Simulation summary

According to r2SCAN+rVV10, V3InSb5 (space group P6/mmm) has a ρλ figure of merit along the worst transport axis of 45.5 ×10⁻¹⁶ Ω m² and a current spin polarization of -5 %.
According to MACE-MPA-0 (machine-learned potential), ScAl4N5 (space group I-4m2) has a lowest zone-center optical phonon frequency (negative if imaginary) of 131.6 cm⁻¹.
At the r²SCAN level, Zr4CdGa (space group I422) (+1% uniaxial strain along [110]) shows a cell volume per atom of 21.5 Å³ per atom.
At the PET-MAD-S 1.6 (machine-learned potential) level, ZnTiF6 (space group Fm-3m) (+3% biaxial strain in the (001) plane) shows a cell volume per atom of 15.3 Å³ per atom.
According to HSE06, ZrTiMoCu (space group F-43m) has a D(E) averaged from about 0.4 eV below to about 0.4 eV above E$_F$ of 0.610 states/eV per atom.
At the r2SCAN shifted to the HSE06 gap with spin–orbit coupling level, Ba$_2$BiInO (space group P2$_1$/m, #11) shows a n$_∞$ of 3.50, a high-frequency dielectric constant of 12.3, an index of refraction at 589 nm of 3.44, a birefringence in the long-wavelength limit of 0.900, a Δn at 589 nm of 0.810 and a direct absorption edge (α = 1 μm⁻¹) of 0.45 eV.
According to PET-OMat-S (machine-learned potential), Si$_2$ZnZr$_2$ (space group C2/c, #15) has a lowest zone-center optical phonon frequency (negative if imaginary) of 106.3 cm⁻¹.
According to r2SCAN+rVV10, AgCu$_2$GaTe$_4$ (space group I-42m, #121) has a bare conduction-electron plasma energy E$_p$ of 3.57 eV, a minimum unscreened plasma energy over polarizations of 3.52 eV, a first (lowest) plasmon energy of 1.82 eV, a spectral width of the transmission window above the plasmon of 0.00 eV, a solar energy absorption of an opaque layer of 55 % and a T$_{vis}$ of a 10 nm film of 83 %.
According to r2SCAN+rVV10, Cl$_8$Mg$_3$Pb (space group R-3m, #166) has a ΔH$_f$ of -1.97 eV/atom.
According to HSE06 with spin–orbit coupling, the AlAs$_{1-x}$P$_x$ (x = 0.375)/In$_x$Al$_{1-x}$P (x = 0.1875) interface grown on AlAs(001) has a conduction-band edge of the second layer above that of the first layer of -0.075 eV, a valence-band edge of the first layer above that of the second layer of 0.177 eV, a computed energy gap of the first layer of 1.911 eV and a computed energy gap of the second layer of 2.013 eV.
At the r2SCAN+rVV10 level, trigonal RbKHg2As2 (space group P-3m1) shows a cell volume per atom of 30.1 Å³ per atom.
At the r²SCAN level, 3R-NbS$_2$ (ε$_{biax}$ = +1% in the (0001) plane) shows a D(E) averaged from about 0.2 eV below to about 0.2 eV above E$_F$ of 0.968 states/eV per atom and a ⟨v$_F$⟩ of 2.077 10⁵ m/s.
At the SevenNet-0 (machine-learned potential) level, AlB$_2$LuO$_6$ (space group R-3, #148) shows a ΔH$_f$ of -2.97 eV/atom.
According to r2SCAN with HSE06 band edges, a native O interstitial in β-BiNbO$_4$ (at the chemical potential limit most favorable to the defect) (remark: further charges may be stable) has a defect formation energy at the valence band maximum (q = 0) of 2.26 eV and a defect formation energy at the valence band maximum (q = -2) of 4.75 eV.
According to r²SCAN, Sr3Ga3SbSi2O14 (space group P321) (at 600 K) has a size of cubic forces relative to harmonic forces in per cent for classical thermal motion of 21, a percent of heat-carrying phonon scattering due to four-phonon processes of 27 and a coherences' conductivity κ$_C$ as a percentage of total lattice thermal conductivity of 50.
According to MACE-MPA-0 (machine-learned potential), CaBe2Ge2-type As$_2$CeNi$_2$ has a ΔH$_f$ of -0.83 eV/atom.